First-principles data

[DFT (r2SCAN)] LaMgAg₂Au₄ in R3̄m: energy above hull = 86 meV/atom, cohesive energy = 3.60 eV/atom, states at Fermi level = 0.40 per eV per atom, unenhanced Sommerfeld coefficient = 7.52 mJ/(mol K²), density = 11.89 g/cm³, formation energy with spin-orbit coupling = -0.460 eV/atom
[r2SCAN, harmonic] fergusonite TbNbO₄: ratio of the lowest phonon gap's upper edge to its lower (1 if there is no gap) by r2SCAN = 1.08, zero-point energy by r2SCAN = 67.3 meV per atom, vibrational entropy at 298 K by r2SCAN = 118.8 J/(mol K)
[PBEsol+DMFT] Hf₂Pt₂Co₂ZnGa in P4̄m2, uniaxial strain ∥ [110]: +0.75%: electronic heat capacity coefficient γ = 49.392 mJ/(mol K²)
[r2SCAN+U] Mg₁₄ZnNiO₁₆ in Pmmm: vibrational entropy (50 K) = 6 J/(mol K), vibrational entropy (100 K) = 51 J/(mol K), vibrational entropy (200 K) = 250 J/(mol K), vibrational entropy (298 K) = 458 J/(mol K), vibrational entropy (600 K) = 931 J/(mol K), vibrational entropy (1000 K) = 1322 J/(mol K)
[PBEsol+DMFT] Co3CuAl4 in Pmmm: electronic heat capacity coefficient γ = 19.784 mJ/(mol K²)
[PBEsol+DMFT] Co2Al2SiGe in P4/nmm, 2 + 2 superlattice: electronic heat capacity coefficient γ = 9.318 mJ/(mol K²)
[DFT (r2SCAN)] CuAlF₆ in R3̄: vibrational entropy (50 K) = 4.8 J/(mol K), vibrational entropy (100 K) = 28.0 J/(mol K), vibrational entropy (200 K) = 90.4 J/(mol K), vibrational entropy (298 K) = 146.4 J/(mol K), vibrational entropy (600 K) = 267.2 J/(mol K), vibrational entropy (1000 K) = 364.8 J/(mol K)
[DFT-PBEsol] Cu3Au-type VIr₃: mean linear thermal expansion coefficient at 300 K = 6.554 10⁻⁶/K, mean Grüneisen parameter at 300 K = 2.409, heat capacity at constant pressure at 300 K = 97.36 J/(mol K), entropy at 298.15 K = 130.40 J/(mol K)
[PBEsol+DMFT] La3Fe2O3P2 in I4/mmm, +3% shear strain between [100] and [001]: electronic heat capacity coefficient γ = 14.28 mJ/(mol K²)
[DFT (r2SCAN)] Sc6Ir2O in P21/c: energy above hull = 35 meV/atom, cohesive energy = 5.88 eV/atom, states at Fermi level = 0.72 per eV per atom, unenhanced Sommerfeld coefficient = 15.30 mJ/(mol K²), density = 6.65 g/cm³, formation energy with spin-orbit coupling = -1.295 eV/atom
[PBEsol+DMFT] TaMoAs₂ in Imm2, -1% (100) biaxial strain: electronic heat capacity coefficient γ = 3.560 mJ/(mol K²)
[DFT (r2SCAN)] Sc3Zr2Al in Cmmm: energy above hull = 53 meV/atom, cohesive energy = 4.66 eV/atom, states at Fermi level = 0.78 per eV per atom, unenhanced Sommerfeld coefficient = 10.98 mJ/(mol K²), density = 4.26 g/cm³
[DFT (r2SCAN)] YSc₂Ag in P4mm: energy above hull = 63 meV/atom, cohesive energy = 3.86 eV/atom, states at Fermi level = 0.86 per eV per atom, unenhanced Sommerfeld coefficient = 8.12 mJ/(mol K²), density = 4.83 g/cm³
[DFT (r2SCAN)] LiY2Os in Fm-3m: energy above hull = 0.0 meV/atom, cohesive energy = 4.68 eV/atom, states at Fermi level = 0.65 per eV per atom, unenhanced Sommerfeld coefficient = 6.12 mJ/(mol K²), density = 7.47 g/cm³, formation energy with spin-orbit coupling = -0.188 eV/atom
[DFT (r2SCAN)] LaRh₂SnP in P4/nmm: energy above hull = 20 meV/atom, cohesive energy = 5.32 eV/atom, states at Fermi level = 0.55 per eV per atom, unenhanced Sommerfeld coefficient = 6.50 mJ/(mol K²), density = 8.67 g/cm³, formation energy with spin-orbit coupling = -1.031 eV/atom
[PBEsol+DMFT] Ni₄TeS₃ in Pm: electronic heat capacity coefficient γ = 17.776 mJ/(mol K²)